Computed values

[r2SCAN+rVV10] copper tin oxide Cu4SnO4 (Immm): conventional cell volume (18 atoms) = 232.6 Å³
[r2SCAN+rVV10] ClILa2Si (C2/m): conventional cell volume = 632.4 Å³, number of atoms in the cell = 20
[r2SCAN+rVV10] zinc thorium nitride ZnThN2 (Cmc2_1): conventional cell volume (16 atoms) = 262.7 Å³, volume per atom = 16.42 Å³
[DFT-r2SCAN] Ge2Si2Sn (Imm2): conventional cell volume = 477.2 Å³, number of formula units Z = 4, volume per atom = 23.86 Å³
[r2SCAN+rVV10] 2H graphite (carbon): conventional cell volume (4 atoms) = 34.69 Å³, volume per atom = 8.673 Å³
[vdW-DF2] AgCu5P (P4/mmm): conventional cell volume (Z = 1) = 106.3 Å³
[r2SCAN+U] Mg2VO3 (I4/mmm): conventional cell volume = 115.3 Å³, number of atoms in the cell = 12, volume per atom = 9.610 Å³
[DFT-PBEsol] AuBiTe (C2/c) (remark: doubtful: it relaxed to a cell whose proportions differ from the given one's by over 8%): conventional cell volume (Z = 8) = 652.4 Å³, volume per atom = 27.18 Å³
[DFT-HSE06] rubidium copper bromide Rb2CuBr7 (I4/mmm): conventional cell volume (20 atoms) = 715.2 Å³, volume per atom = 35.76 Å³
[AM05] Th-Ru-Pb compound ThRu2Pb2 (I4/mmm): conventional cell volume (Z = 2) = 221.3 Å³, volume per atom = 22.13 Å³
[GFN1-xTB (tight binding)] Ti-Nb compound TiNb9 (P4/mmm): conventional cell volume = 185.7 Å³, number of formula units Z = 1
[MACE-MPA-0 (machine-learned potential)] yttrium tantalum germanide YTa2Ge2 (I4/mmm): conventional cell volume = 196.7 Å³, number of formula units Z = 2, volume per atom = 19.67 Å³